Simulation summary

When orthorhombic ZrNbB4 [No. 71] is calculated with DFT (r2SCAN), the shear modulus G is 224 GPa, the elastic modulus (E) is 526 GPa, the Poisson's ratio (μ) is 0.17, the ρ is 6.47 g/cm3, the bulk modulus under hydrostatic loading is 267 GPa and the A^U is 0.23.

We ran DFT (r2SCAN) on cubic GAG [No. 230] and found that its shear modulus G is 109 GPa and its elastic modulus (E) is 273 GPa.

We ran r2SCAN+rVV10 on BaSe2 [I4/mcm] and found that its shear modulus G is 20 GPa and its elastic modulus (E) is 53 GPa.

We ran DFT (r2SCAN) on Y5Ge2Sb2 [Cmce] and found that its shear modulus G is 38 GPa and its elastic modulus (E) is 96 GPa.

When monoclinic Ni2AuZn8 [No. 12] is calculated with DFT (r2SCAN), the shear modulus G is 35.7 GPa, the elastic modulus (E) is 97.6 GPa, the Poisson's ratio (μ) is 0.37, the ρ is 9.44 g/cm3, the bulk modulus under hydrostatic loading is 123 GPa and the A^U is 4.0.

We ran DFT (r2SCAN) on orthorhombic Ca2LaGa4 [No. 71] and found that its shear modulus G is 36.6 GPa, its elastic modulus (E) is 88.8 GPa, its Poisson's ratio (μ) is 0.21, its ρ is 4.66 g/cm3, its bulk modulus under hydrostatic loading is 50.5 GPa and its A^U is 0.35.

When orthorhombic YCo2Zn5 [No. 71] is calculated with DFT (r2SCAN), the shear modulus G is 38.7 GPa, the elastic modulus (E) is 102 GPa, the Poisson's ratio (μ) is 0.31, the ρ is 7.04 g/cm3, the bulk modulus under hydrostatic loading is 89.2 GPa and the A^U is 0.38.

We ran DFT (r2SCAN) on eta-Hf3N2 [No. 166] and found that its shear modulus G is 152 GPa and its elastic modulus (E) is 371 GPa.